First-principles data

- tetragonal C1 Ge2 Nb1 Pb2 in I-4m2: SevenNet-0 (machine-learned potential) conventional cell volume 294.3 Å³, number of atoms in the cell 12
- cubic SrTiO3 in Pm-3m: GGA-PBE unit cell volume 61.07 Å³, number of formula units Z 1